Formula & Symmetry & Theory & Result \\
\hline
AgBrSb$_{2}$Se$_{3}$ & C2/m & r²SCAN+rVV10 & heat of formation -0.29 eV per atom \\
WCl4 & Cmmm & r2SCAN & calculated direct gap E$_{g}$^dir 0.36 eV \\
BeCsF$_{3}$ & Pnma & r2SCAN & ρ 3.61 g/cm3; signed distance to the hull of all other phases (positive above) -1 meV/atom; atomization energy per atom 4.81 eV per atom \\
Nb5AuBeSi & Fmmm & r2SCAN & cell volume per atom 16.2 Å³/atom \\